Calculated properties

According to DFT-PBEsol, Nb4Mn6NiBe in P-3m1 has a formation energy of -0.20 eV atom⁻¹.
At the DFT-r2SCAN level, MgZr5N6 in C2/m shows a meta-GGA (r2SCAN) adsorption energy for *F of -2.556 eV.
At the r²SCAN+U level, ZnCrAs2O7 in P2_1/c shows a principal EFG component Vzz at the Zn site of 3.47 ×10²¹ V/m², an EFG asymmetry parameter η at the Zn site of 0.14, an abs(CQ) for Zn of 10.2 MHz, a highest NQR transition frequency for Zn of 3.06 MHz, a principal EFG component Vzz at the Cr site of -3.22 ×10²¹ V/m² and an EFG asymmetry parameter η at the Cr site of 0.81.
At the PBEsol+SOC level, Pt2CuAs in Fm-3m shows a D(E) averaged from about 0.2 eV below to about 0.2 eV above EF of 0.674 states/eV per atom and an average Fermi velocity of 4.357 10⁵ m/s.